Experiment gives MgFe2O4 (spinel, Fd-3m, Z = 8) a conventional cell volume of 590.4 Å³.